First-principles data

According to r²SCAN, harmonic, NdZrIr (space group Pnma, No. 62) has a r2SCAN ratio of the top to the bottom of the first phonon gap (1 if gapless) of 1.06, a zero-point energy EZP from r2SCAN phonons of 21.9 meV atom⁻¹ and a phonon entropy at 298 K calculated with r2SCAN of 126.0 J/(mol K).
According to r²SCAN, harmonic, rock-salt tin monoarsenide (SnAs) has a r2SCAN ratio of the top to the bottom of the first phonon gap (1 if gapless) of 1, a zero-point energy EZP from r2SCAN phonons of 20.4 meV atom⁻¹ and a phonon entropy at 298 K calculated with r2SCAN of 84.8 J/(mol K).
At the r²SCAN, harmonic level, CaCoC (space group P4₂/mmc, No. 131) shows a r2SCAN ratio of the top to the bottom of the first phonon gap (1 if gapless) of 1.03, a zero-point energy EZP from r2SCAN phonons of 57.9 meV atom⁻¹, a phonon entropy at 298 K calculated with r2SCAN of 69.6 J/(mol K) and a volumetric heat capacity at 298 K in the harmonic approximation (r2SCAN) of 2.054 MJ/(m³·K).
At the r²SCAN, harmonic level, MgAl₃ (space group R-3m, No. 166) shows a r2SCAN ratio of the top to the bottom of the first phonon gap (1 if gapless) of 1, a zero-point energy EZP from r2SCAN phonons of 39.2 meV atom⁻¹ and a phonon entropy at 298 K calculated with r2SCAN of 108.0 J/(mol K).
According to r²SCAN, harmonic, SrAg₅ (space group P6/mmm, No. 191) has a r2SCAN ratio of the top to the bottom of the first phonon gap (1 if gapless) of 1, a zero-point energy EZP from r2SCAN phonons of 18.3 meV atom⁻¹ and a phonon entropy at 298 K calculated with r2SCAN of 276.0 J/(mol K).
According to r²SCAN+rVV10, harmonic, Hf3ZrBe2Ge2Te2 (space group P-6m2) (element: Ge) has a r2SCAN ratio of the top to the bottom of the first phonon gap (1 if gapless) of 1.07, a zero-point energy EZP from r2SCAN phonons of 42.8 meV atom⁻¹, a phonon entropy at 298 K calculated with r2SCAN of 294 J/(mol K), a mean vibration frequency of germanium atoms with the r²SCAN meta-GGA of 215 1/cm, an average force constant of the Ge atoms from the r2SCAN meta-GGA of 233 N/m and an RMS displacement of Ge along one axis at 0 K (r2SCAN) of 0.0353 Å.
At the r²SCAN, harmonic level, D88 Zr₅Si₃ shows a r2SCAN ratio of the top to the bottom of the first phonon gap (1 if gapless) of 1.09, a zero-point energy EZP from r2SCAN phonons of 39.8 meV atom⁻¹ and a phonon entropy at 298 K calculated with r2SCAN of 220.0 J/(mol K).
According to r²SCAN+rVV10, harmonic, magnesium ditelluride (MgTe₂) (space group Pnnm, No. 58) (element: Te) has a r2SCAN ratio of the top to the bottom of the first phonon gap (1 if gapless) of 1.55, a zero-point energy EZP from r2SCAN phonons of 24.6 meV atom⁻¹, a phonon entropy at 298 K calculated with r2SCAN of 122.4 J/(mol K), a mean vibration frequency of tellurium atoms with the r²SCAN meta-GGA of 99 1/cm, an average force constant of the Te atoms from the r2SCAN meta-GGA of 94 N/m and an RMS displacement of Te along one axis at 0 K (r2SCAN) of 0.0421 Å.